| compound | space group | system | functional | result |
|---|---|---|---|---|
| TiAu2Zn2 | Cmcm | (001) surface, 4.3 Å film | r2SCAN+SOC | DOS within ~0.2 eV of E<sub>F</sub> 0.581 states/eV per atom |
| Sr<sub>3</sub>Ru<sub>4</sub>Sn<sub>4</sub> | I-43m, No. 217 | - | r2SCAN | Ru quadrupolar coupling constant C<sub>Q</sub> (absolute value) 27.4 MHz; max. NQR freq. (Ru) 8.22 MHz; zz component of the Sn electric-field-gradient tensor in its principal axis system -16.5 ×10²¹ V/m²; tin electric field gradient (EFG) asymmetry parameter 0.00 |
| InGa<sub>7</sub>O<sub>12</sub> | P-1, No. 2 | H<sub>i</sub> defect | HSE06 | donor level (+1/0) above E<sub>v</sub> 3.91 eV; donor level (+1/0) below E<sub>c</sub> 0.03 eV |
| SbSe<sub>2</sub> | C2/m, No. 12 | biaxial ε<sub>∥</sub> = +2%, (001) plane | evGW0@PBEsol | calculated E<sub>g</sub>^dir 1.227 eV |
| Zr2CuZn3 | Pmm2 | (001) surface, ending in Zn over Zr and Cu | r2SCAN | vacuum work function 4.65 eV |
| In<sub>2</sub>S<sub>5</sub> | Cc, No. 9 | - | r2SCAN and r2SCAN+rVV10 | electronic contribution to the dielectric constant 6.56; ionic dielectric constant 15.0; optical refractive index 2.56; Δn 0.202; optical reflectivity at photon energies below E<sub>g</sub> 0.192; clamped-ion polarisability 25.6 Å³ per formula unit |
| GaAlSb<sub>2</sub> | R3m, No. 160 | Sb<sub>i</sub> defect | r2SCAN+rVV10 with HSE06 band edges | no-phonon line energy for hole trapping by the defect in charge state 0 0.55 eV; relaxation energy for hole capture in charge state 0 0.56 eV |
| MoTi<sub>4</sub>N<sub>5</sub> | I4/mmm, No. 139 | - | r2SCAN | single-crystal elastic constant C33 634.6 GPa; single-crystal elastic constant C44 116.7 GPa; ν<sub>VRH</sub> 0.271; polycrystalline P-wave velocity 9.248 km/s; polycrystalline transverse sound velocity 5.184 km/s; θ<sub>D</sub>^el 808.2 K |